Simulation summary

| Formula | Symmetry | Method | Vibrational entropy at 50 K [J/(mol K)] | Vibrational entropy at 100 K [J/(mol K)] | Vibrational entropy at 200 K [J/(mol K)] | Vibrational entropy at 298 K [J/(mol K)] | Vibrational entropy at 600 K [J/(mol K)] | Vibrational entropy at 1000 K [J/(mol K)] |
|---|---|---|---|---|---|---|---|---|
| C2H3KS3 | P21/c | r²SCAN+rVV10 | 34.2 | 81.0 | 149.4 | 198.9 | 305.1 | 396.9 |
| Nb2F5 | Im-3m | r²SCAN | 10.5 | 38.5 | 102.2 | 155.4 | 265.3 | 351.4 |
| monazite-type LaVO4 | - | r²SCAN | 10.2 | 36.6 | 88.2 | 129.6 | 217.8 | 289.8 |
| MnVSbO6 | Pbcn | r²SCAN+U | 6.3 | 29.7 | 93.6 | 151.2 | 282.6 | 390.6 |